Simulation summary

Cu2TaHfGe4 in P4mm | r²SCAN | volume per atom 15.6 Å3/atom
TiW2Nb2Ta in Cmmm | PBEsol | volume per atom 16.7 Å3/atom
Pd3Te2Se2 in C2/m | r²SCAN | volume per atom 23.2 Å3/atom
CdHgSe2 in R3m | r2SCAN+rVV10 | volume per atom 28.7 Å3/atom
RuV2O7 in P21/c | r2SCAN+rVV10 | volume per atom 10.2 Å3/atom
TaTi2C in P21/m | r²SCAN | volume per atom 14.4 Å3/atom
NpCeS4 in P4/mmm | r²SCAN | volume per atom 23.2 Å3/atom
Ta6Ca4O19 in I23 | r²SCAN | volume per atom 13.7 Å3/atom